Au4InBi (Cmcm) by r²SCAN -> spectral extent of optical hyperbolicity 0.00 eV, avg. Im ε_inter for λ from 800 to 2500 nm 67
marcasite-type nickel diantimonide (010)/orthorhombic BaAu₂P₄(001) by r2SCAN+rVV10 -> shortest interatomic distance across the interface 2.29 Å
TiV2Pt9 (P4/mmm) by r2SCAN + spin-orbit coupling -> orbital moment μ_L of V for spins parallel to the c axis 0.022 μB, orbital moment per V atom (M ∥ a) 0.014 μB
NaCuF4 (P21/c) by r²SCAN -> mean net atomic charge of Na from Bader analysis 0.92 e, mean net atomic charge of Cu from Bader analysis 1.61 e, mean net atomic charge of F from Bader analysis -0.63 e
CuCr4VSe8 (F-43m) by r2SCAN and HSE06 -> largest longitudinal piezoelectric stress constant 0.10 C/m2, effective d_33 along the optimum direction 1.4 pC/N, largest shear piezoelectric strain coefficient 2.4 pC/N, absolute value of the hydrostatic piezoelectric charge coefficient 0.0 pC/N, maximum g_33 over all directions 9.5 mV m/N, maximum piezoelectric coupling k² for the thickness mode 0.1 %
Ag2Al2Se3S (C2), Ag vacancy, in the growth that favours it most by r2SCAN with HSE06 band edges -> defect formation energy at the valence band maximum (q = 0) 1.13 eV, defect formation energy at the valence band maximum (q = -1) 1.26 eV
LaAg2Zn (C2/c) by r²SCAN (remark: elastically unstable) -> C44 -7.5 GPa, C55 25.6 GPa, C66 25.2 GPa, C15 0.0 GPa, C25 10.8 GPa, C35 -10.6 GPa
MgPdAuZn intermetallic (No. 216) by PBEsol -> electronic density of states near the Fermi level (within about 0.2 eV) 0.312 states/eV per atom, average v_F 11.13 10⁵ m/s, G_Hill 22.91 GPa, VRH-averaged elastic modulus E 64.78 GPa, elastic stiffness c11 127.4 GPa, elastic stiffness c12 124.3 GPa
Ca₃SSe₂ (No. 71) by r2SCAN+rVV10 -> average phonon frequency of the Ca atoms 182 cm^-1, average phonon frequency of the Se atoms 135 cm^-1, average phonon frequency of the S atoms 206 cm^-1
ordered Ga₀.₈Al₀.₂N (No. 82) by M06-2X -> theoretical energy band gap 6.95 eV [lab value: Ga0.8Al0.2N (alloy, P63mc): optical gap 3.88 eV (film, n-type, on sapphire, from transmission cut-off near 320 nm, nominal composition, optical transmission)]
amorphous (SiO₂)₀.₅₀₃(Al₂O₃)₀.₁₉₅(TiO₂)₀.₂₃₉(B₂O₃)₀.₀₆₃ by r2SCAN+rVV10 (remark: a learned potential made the glass) -> harmonic c_V at 500 K 0.957 kJ/(kg K), harmonic c_V at 600 K 1.01 kJ/(kg K)
magnesium indium telluride (Mg₂In₂Te₅) (No. 5) by DD-r2SCANH with spin-orbit coupling -> theoretical energy band gap 2.15 eV
aluminum tungsten oxide (AlWO₄) (No. 12), temperature: 300 by HSE06 -> κ_ph at room temperature along the most thermally conductive direction, from the BTE at the HSE06 level 47.20 W/m-K, directionally averaged lattice thermal conductivity κ_L of the isotopically pure crystal at room temperature from the HSE06 phonon BTE 33.76 W/m-K, τ_4ph⁻¹/τ_tot⁻¹ for heat-carrying phonons at room temperature (HSE06, Boltzmann equation) 2.5 %, Λ_50 at room temperature (phonon BTE, HSE06) 74.6 nm, HSE06 lattice thermal conductivity in the a direction at room temperature from the phonon BTE 25.54 W/m-K, κ_L along b at room temperature (BTE, HSE06) 47.20 W/m-K
zirconium triselenide (ZrSe₃) (No. 11) by HSE06 + spin-orbit coupling -> σ/τ (undoped, 600 K) 0.0013 ×10¹⁸ per Ω m s, σ/τ (undoped, 900 K) 0.049 ×10¹⁸ per Ω m s
AsBi₂HO₆ (No. 8) by HSE06 -> theoretical lowest direct bandgap 4.17 eV, theoretical SOC-corrected band gap 3.07 eV, theoretical minimum vertical band gap in the presence of SOC 3.85 eV
Fe₂Ge₄HKO₁₂ (No. 2) by r2SCAN+U -> total magnetic moment per atom 0.00 Bohr magnetons per atom
β-Ga1.25Al0.75O3/β-Ga2O3 heterojunction, pseudomorphic on β-Ga1.25Al0.75O3(001) by a dielectric-dependent hybrid + spin-orbit coupling -> CBM of β-Ga2O3 relative to β-Ga1.25Al0.75O3 -0.687 eV, theoretical band gap of β-Ga1.25Al0.75O3 5.94 eV, theoretical band gap of β-Ga₂O₃ 5.21 eV
silver cobalt palladium oxide (AgCoPdO₄) (No. 74), 300 K by r2SCAN+U -> 3rd-order/2nd-order force ratio in percent for thermal displacements with classical statistics 14, four-phonon scattering as a percentage of all scattering of heat-carrying phonons 9, percentage of lattice thermal conductivity from wave-like tunnelling 3
iron chromium iodide (Fe₂CrI₈) (No. 8) by r2SCAN+U+rVV10 -> V_zz(Cr) 0.42 ×10²¹ V/m², Cr quadrupolar asymmetry parameter η_Q 0.17, absolute value of the nuclear quadrupole coupling constant of chromium 1.54 MHz, highest NQR transition frequency for Cr 0.772 MHz
ordered GaTe₀.₅S₀.₅ (No. 186), ε_biax = +1.6% in the (0001) plane by HSE06+D3 -> lowest Γ-point phonon frequency excluding acoustic modes (imaginary reported as negative) 13.60 cm^-1
calcium manganese tungsten oxide (Ca₂MnWO₆) (No. 14) by r2SCAN+U -> mean net atomic charge of Ca from Bader analysis 1.61 e, mean net atomic charge of Mn from Bader analysis 1.57 e, mean net atomic charge of W from Bader analysis 3.17 e, mean net atomic charge of O from Bader analysis -1.33 e
strontium niobium oxide (Sr₂NbO₄) (No. 139) by r²SCAN -> average niobium spin moment with its induced spin polarisation included 0.65 μB
niobium manganese boride (NbMn₂B₄) (No. 71) by r²SCAN -> ħω_p 3.98 eV, root-mean-square Fermi velocity 4.65 ×10⁵ m/s, product of resistivity and mean free path 15.4 ×10⁻¹⁶ Ω m², smallest principal plasma frequency 3.78 eV, maximum plasma frequency 4.28 eV, electrical resistivity times electron mean free path (ρ·λ) for transport along the best axis 12.8 ×10⁻¹⁶ Ω m²
O₄SeSn (No. 46) by r²SCAN -> energy above the ground-state hull 72 meV/atom, atomisation energy per atom 4.11 eV per atom, volumetric mass density 4.99 g/cm3, formation energy E_f calculated with spin–orbit coupling (SOC) -1.244 eV per atom